DFT results

| Compound | Space group | Case | Functional | Remark | Result |
|---|---|---|---|---|---|
| NbPd2 | Cmcm | on the lattice of NbNi2 | GGA-PBEsol | - | DOS within ~0.2 eV of E_F 0.683 states/eV per atom; polarization-averaged intraband plasma energy 5.030 eV; ρ × λ (directional average) 9.148 10⁻¹⁶ Ω m² |
| GeSeSnTe | Pmmm | - | GGA-PBEsol | - | bulk modulus 55 GPa |
| AcFeO3 | Pm-3m | - | r2SCAN+U | - | electron effective mass 6.20 m_0 |
| Ag5Sb | C2/m | - | r²SCAN | - | NN Ag–Ag separation 2.91 angstrom; minimum Ag–Sb interatomic distance 2.97 angstrom |
| C10H12N2O2 | P-1 | - | r2SCAN+rVV10 | - | stiffness matrix element C44 6.1 GPa; stiffness matrix element C55 9.3 GPa; stiffness matrix element C66 11.5 GPa; stiffness matrix element C14 -0.6 GPa; stiffness matrix element C15 0.8 GPa; stiffness matrix element C16 -6.9 GPa |
| SrCo2AsP | I4mm | - | r²SCAN | - | Curie point 110 K; mean-field ordering temperature 132 K; paramagnetic Curie–Weiss temperature 132 K; width of the magnon spectrum 178 meV |
| B4C | P1 | - | r²SCAN | - | minimum B–C interatomic distance 1.53 angstrom; NN B–B separation 1.68 angstrom |
| Cl11CsHg5(11-1) surface | C2/m | terminated by a half-occupied layer of CsCl2, with Cl beneath, from the bulk band edges | r2SCAN+rVV10 | - | surface ionization energy 6.99 eV |
| Bi4CaO15Ti4 | Cmc2_1 | - | r²SCAN | - | formation energy -2.54 eV atom⁻¹ |
| Nb3Ta4(10-17) surface | R-3m | Nb3Ta4-terminated, with Nb3Ta4 beneath | r²SCAN | - | E_surf 2.42 J/m² |
| AlSe | R3m | - | an optimally tuned hybrid (PBE-based) | - | optimally tuned α_SR 26.4 %; spread Ω of the Wannier function used in the optimal tuning 2.43 Å² |
| Ge4VW | C2/m | - | PET-OMAD-S (machine-learned potential) | - | formation energy -0.13 eV atom⁻¹ |
| amorphous Sb27Ga17Ge6Te50 | - | - | r2SCAN+rVV10 | a learned potential made the glass | electronic dielectric constant 16.8; ε_static 33.6 |
| Ba4In6O13 | Iba2 | - | r²SCAN | - | Fröhlich coupling constant α for electrons 1.59; stabilisation energy of the electron polaron 79 meV; effective mass of the electron polaron 0.38 m_0; mean energy of the longitudinal polar phonons 48 meV |
| Sn(110)/TiAlN2(110) [rock salt (100)] junction, fit 3 | - | - | r2SCAN+rVV10 | - | separation work 1.05 J/m²; shortest nearest-neighbour distance across the interface 2.80 angstrom; contact potential across the interface 2.12 eV |
| Au2In2Rb | C2/m | - | r²SCAN | - | D(E_F) 0.33 per eV per atom |
| Y2Cu2Zn15 | R-3m | - | r²SCAN | - | R at λ = 450 nm 60 %; R at λ = 550 nm 51 %; R at λ = 633 nm 55 %; R at λ = 650 nm 57 % |
| O3RuTl | R-3 | - | r2SCAN+rVV10 | - | principal EFG component V_zz at the Tl site -5.07 ×10²¹ V/m²; quadrupole asymmetry parameter for thallium 0.00; principal EFG component V_zz at the Ru site 5.83 ×10²¹ V/m²; quadrupole asymmetry parameter for ruthenium 0.00; Ru quadrupolar coupling constant C_Q (absolute value) 64.9 MHz; highest Ru NQR frequency 19.5 MHz |
| Ge2HfO8Zr | I-4m2 | biaxial ε_∥ = -0.8%, (100) plane | r²SCAN | - | c-axis lattice parameter 6.216 angstrom; theoretical density 6.499 g/cc; ⟨d_NN⟩ 1.797 angstrom; minimum first-shell distance around Ge 1.735 angstrom; longest Ge bond length in the first coordination shell 1.737 angstrom; strain perpendicular to the (100) plane 0.487 % |
| LaNbSe5V2 | P1 | - | r2SCAN+rVV10 | - | volume 21.6 Å3/atom |
| MnNbO6V | P2_1/m | - | r2SCAN+U | - | energy above the convex hull 38 meV per atom; theoretical density 4.53 g/cc |
| La2YAlO6 | R-3 | - | GGA-PBEsol | - | long-wavelength index of refraction (isotropic average) 2.187; birefringence n_∥ − n_⊥ relative to the optic axis -0.108 |
| Nb3Mo4 | R-3m | (01-18) surface | r²SCAN | - | electron work function 3.69 eV |
| NbO6TeTl(011) surface | Ima2 | - | r²SCAN | - | E_surf 0.74 J/m² |
| CrN2 | P6_3/mmc | - | mBEEF | - | volume 7.8 Å3/atom |
| Ag2MgS2Se2Si | C2 | - | MS0 | - | volume 23.3 Å3/atom |
| Ca2PaP3 | C2/m | - | r²SCAN | - | volume 24.2 Å3/atom |
| MoTaW | P3m1 | - | r²SCAN | - | Ta 5d PDOS per atom integrated over occupied states 4.0; barycentre of the filled part of the Ta 5d band referenced to the Fermi energy -2.29 eV; W 5d PDOS per atom integrated over occupied states 4.9; barycentre of the filled part of the W 5d band referenced to the Fermi energy -2.48 eV; Mo 4d PDOS per atom integrated over occupied states 5.2; barycentre of the filled part of the Mo 4d band referenced to the Fermi energy -2.49 eV |
| YNi on Si(110) | - | - | r²SCAN | - | interfacial energy γ -1.57 J/m² |
| As2SSc3 | Immm | - | r²SCAN | - | volume 19.6 Å3/atom |
| Ag2Se2SnTe(100) surface | Cmc2_1 | AgSe-terminated, with SnTe beneath | r2SCAN+rVV10 | - | scalar surface stress ½ Tr f (positive if tensile) -0.2 N/m |
| bixbyite-type Fe2O3 | - | - | r2SCAN+U | - | stiffness matrix element C11 313 GPa; stiffness matrix element C12 146 GPa; stiffness matrix element C44 83.2 GPa |